Rb2Np3IrO12 in R-3m
functional: DFT (r2SCAN)
spin polarization at the Fermi level: 100 %